Calculated properties

Within an optimally tuned hybrid (PBE-based), AgPt2Se2S2 (P2/m) is found to have a SR exact-exchange weight from optimal tuning of 22.8 % and a spread of the Wannier function used for tuning of 2.58 Å².
tetragonal NaZn2InTe4 (I-42m) was studied in an optimally tuned hybrid (PBE-based), where its SR exact-exchange weight from optimal tuning equals 34.5 % and its spread of the Wannier function used for tuning equals 3.27 Å².
AgZnInTe3 (Cm) was studied in an optimally tuned hybrid (PBE-based), where its SR exact-exchange weight from optimal tuning equals 30.0 % and its spread of the Wannier function used for tuning equals 3.24 Å².
Within an optimally tuned hybrid (PBE-based), AgScW2O8 (P2/c) is found to have a SR exact-exchange weight from optimal tuning of 38.9 % and a spread of the Wannier function used for tuning of 0.83 Å².